Computed values

Crystal, Functional, Solar absorptivity of a planar surface [%], Plasmonic quality factor −ε_1/ε_2 at 633 nm, Reflectance at 633 nm [%], Visible light transmission (VLT) at 10 nm film thickness [%]
AlB2-type hafnium diboride, r2SCAN, 45, 0.00, 53, 22